First-principles data

- KInCl2F2 (P4/mmm): r²SCAN energy above the ground-state hull 18 meV/atom, cohesive energy of the solid 3.59 eV/atom, crystallographic density Dx 3.07 g cm⁻³
- Al2(SeO4)3 (Pbcn): r²SCAN energy above the ground-state hull 21 meV/atom, cohesive energy of the solid 4.27 eV/atom, crystallographic density Dx 3.70 g cm⁻³ [experiment: Al2(SeO4)3 (rhombohedral, R-3): density = 3.56 g/cm³ (powder)]